Calculated properties

SevenNet-0 (machine-learned potential) predicts that rhombohedral YTlO₃ [R32] has a cell volume V (hexagonal axes) of 451.3 Å³ and a number of formula units Z of 6. PET-OMATPES (a learned potential that was trained on r²SCAN), at its own relaxed structure and not DFT's gives GaN a unit cell volume (Z = 2) of 45.72 Å³ and a volume per atom of 11.43 Å³. DFT (r2SCAN) gives hematite (Fe₂O₃) a volume of the unit cell (hexagonal axes) of 298.8 Å³ and a number of atoms in the cell of 30. DFT (r2SCAN) predicts that rhombohedral BaCaSe₂ [R3̄m] has a unit cell volume (hexagonal axes) of 374.0 Å³, a number of formula units Z of 3 and a volume per atom of 31.16 Å³.